First-principles data

compound, symmetry, theory, remark, result
tetragonal lutetium nickel borocarbide, I4/mmm, PBE, -, cell volume V (Z = 2) 127.2 Å³; volume per atom 10.60 Å³
tetragonal HoFeCoGe2, I-4m2, r2SCAN, -, cell volume (Z = 2) 162.3 Å³
trigonal Ba2SrSn3O9, P-3m1, rigid-ion Morse (force field), -, unit cell volume 207.8 Å³; number of atoms in the cell 15
monoclinic CsTl2InCl4, P2/m, r²SCAN+rVV10, -, cell volume 274.0 Å³; number of formula units Z 1
hexagonal trilithium antimonide, P6_3/mmc, PBEsol, -, cell volume (Z = 2) 154.2 Å³
CdBeSiTe4, I-4, r²SCAN+rVV10, -, conventional cell volume (Z = 2) 416.9 Å³
rock-salt thorium(IV) carbide, -, r2SCAN, -, unit cell volume (Z = 4) 154.3 Å³
orthorhombic ZnYAl4, Immm, SG4, -, volume of the conventional unit cell 221.1 Å³; number of atoms in the cell 12
orthorhombic SnHg2Se2Te, Imm2, PBEsol, -, cell volume (12 atoms) 335.3 Å³
Pt3Pd3Ge2Si, Amm2, r2SCAN, -, unit cell volume 267.8 Å³; number of formula units Z 2; volume per atom 14.88 Å³
LaAuS2, C2/m, r2SCAN, -, volume of the conventional unit cell 228.2 Å³; number of formula units Z 2
WPtNi, Imm2, SevenNet-0 (machine-learned potential), -, unit cell volume (6 atoms) 84.21 Å³
hexagonal Ti2TaCu6, P6/mmm, mBEEF, -, unit-cell volume (Z = 1) 117.3 Å³
hexagonal HfMoN2, P-6m2, PET-MAD-S 1.6 (machine-learned potential), -, volume of the unit cell (Z = 2) 87.57 Å³; volume per atom 10.95 Å³
triclinic LaAgSb2O5, P-1, r²SCAN+rVV10, -, unit-cell volume (18 atoms) 344.2 Å³
half-Heusler ZrPdSn, -, PBEsol, doubtful: two programs disagree under PBEsol, volume of the unit cell (12 atoms) 250.9 Å³; volume per atom 20.91 Å³